DFT results

Zn3CdS4 (P-43m)
functional: PET-OMAD-S (machine-learned potential)
formation energy referenced to the F-43m phases of ZnS and CdS: 14.13 meV atom⁻¹